Calculated properties

Ir4PtAl5 (space group P4/mmm) | GGA-PBEsol | softest optical mode frequency at q = 0 (negative if unstable) 46.21 cm^-1
La3ZnIn2 (space group P4/mmm) | PET-MAD-S 1.6 (machine-learned potential) | softest optical mode frequency at q = 0 (negative if unstable) 45.49 cm^-1
Hf2V2C3 (space group I4/mmm) | GGA-PBEsol | softest optical mode frequency at q = 0 (negative if unstable) 175.6 cm^-1
LiBaSb (space group P-6m2) | rev-vdW-DF2 | softest optical mode frequency at q = 0 (negative if unstable) 77.24 cm^-1
Ta2Ti2C3 (space group R3m) | PET-MAD-S 1.6 (machine-learned potential) | softest optical mode frequency at q = 0 (negative if unstable) 95.24 cm^-1
PbSn2ZnS4 (space group Cm) | HSE | softest optical mode frequency at q = 0 (negative if unstable) 44.97 cm^-1
ordered In0.75Al0.25As0.5Sb0.5 (space group P3m1) | r²SCAN | softest optical mode frequency at q = 0 (negative if unstable) 28.74 cm^-1
ordered ZnSn0.5Si0.5As2 (space group I-42m) | PET-OMat-S (machine-learned potential) | softest optical mode frequency at q = 0 (negative if unstable) 64.71 cm^-1
TaWV2S8 (space group P3m1) | r²SCAN+D3(BJ) | softest optical mode frequency at q = 0 (negative if unstable) 18.02 cm^-1
Sr2IrH5 (space group I4mm) | SOGGA | softest optical mode frequency at q = 0 (negative if unstable) 114.4 cm^-1
Cd4S2SeTe (space group P3m1), -3% uniaxial strain along [0001], other dimensions held | MACE-MPA-0 (machine-learned potential) | softest optical mode frequency at q = 0 (negative if unstable) 24.66 cm^-1
W2CoIr3 (space group R-3m), using the Nb2CoIr3 cell parameters | GGA-PBEsol | softest optical mode frequency at q = 0 (negative if unstable) -108.0 cm^-1